Calculations on MnMg4Te4S [No. 82] (300 K) with r2SCAN+rVV10 yield a lattice thermal conductivity within one 100 nm grain (a) of 2.7 W/(m K), a lattice thermal conductivity within one 100 nm grain (b) of 2.7 W/(m K) and a lattice thermal conductivity within one 100 nm grain (c) of 2.5 W/(m K). With r2SCAN+U, we obtain for WTaCaO6 [No. 102] (600 K) a lattice thermal conductivity within one 100 nm grain (a) of 3.1 W/(m K), a lattice thermal conductivity within one 100 nm grain (b) of 3.1 W/(m K) and a lattice thermal conductivity within one 100 nm grain (c) of 2.4 W/(m K). Calculations on Ag6TeO6 (silver orthotellurate) [No. 148] (300 K) with r2SCAN yield a lattice thermal conductivity within one 100 nm grain (a) of 1.3 W/(m K), a lattice thermal conductivity within one 100 nm grain (b) of 1.3 W/(m K) and a lattice thermal conductivity within one 100 nm grain (c) of 0.80 W/(m K). Calculations on V2MnTeO7 [No. 2] (600 K) with r2SCAN+U yield a lattice thermal conductivity within one 100 nm grain (a) of 2.6 W/(m K), a lattice thermal conductivity within one 100 nm grain (b) of 2.3 W/(m K) and a lattice thermal conductivity within one 100 nm grain (c) of 1.6 W/(m K). Calculations on NbTaMgBa3O9 [No. 156] (600 K) with r2SCAN yield a lattice thermal conductivity within one 100 nm grain (a) of 2.5 W/(m K), a lattice thermal conductivity within one 100 nm grain (b) of 2.5 W/(m K) and a lattice thermal conductivity within one 100 nm grain (c) of 2.1 W/(m K). Calculations on ordered Mg0.25Cd0.5Zn0.25Te [No. 82] (300 K) with r2SCAN+rVV10 yield a lattice thermal conductivity within one 100 nm grain (a) of 2.1 W/(m K), a lattice thermal conductivity within one 100 nm grain (b) of 2.1 W/(m K) and a lattice thermal conductivity within one 100 nm grain (c) of 1.8 W/(m K). Calculations on MgBa2O3 [No. 15] (300 K) with r2SCAN yield a lattice thermal conductivity within one 100 nm grain (a) of 1.7 W/(m K), a lattice thermal conductivity within one 100 nm grain (b) of 1.4 W/(m K) and a lattice thermal conductivity within one 100 nm grain (c) of 1.8 W/(m K). Calculations on InNaS2 [No. 166] (300 K) with r2SCAN yield a lattice thermal conductivity within one 100 nm grain (a) of 2.7 W/(m K), a lattice thermal conductivity within one 100 nm grain (b) of 2.7 W/(m K) and a lattice thermal conductivity within one 100 nm grain (c) of 1.1 W/(m K). Calculations on Ca6Se5S [No. 12] (300 K) with r2SCAN+rVV10 yield a lattice thermal conductivity within one 100 nm grain (a) of 5.9 W/(m K), a lattice thermal conductivity within one 100 nm grain (b) of 5.3 W/(m K) and a lattice thermal conductivity within one 100 nm grain (c) of 5.9 W/(m K). Calculations on A-type Y2O3 [P-3m1] (at 300 K) with r2SCAN yield a lattice thermal conductivity within one 100 nm grain (a) of 4.7 W/(m K), a lattice thermal conductivity within one 100 nm grain (b) of 4.7 W/(m K) and a lattice thermal conductivity within one 100 nm grain (c) of 4.3 W/(m K). With r2SCAN+rVV10, we obtain for In7S10 [No. 155] (300 K) a lattice thermal conductivity within one 100 nm grain (a) of 0.58 W/(m K), a lattice thermal conductivity within one 100 nm grain (b) of 0.58 W/(m K) and a lattice thermal conductivity within one 100 nm grain (c) of 1.0 W/(m K). Calculations on ZnK2Ge2O6 [No. 20] (300 K) with r2SCAN yield a lattice thermal conductivity within one 100 nm grain (a) of 0.76 W/(m K), a lattice thermal conductivity within one 100 nm grain (b) of 0.81 W/(m K) and a lattice thermal conductivity within one 100 nm grain (c) of 1.1 W/(m K).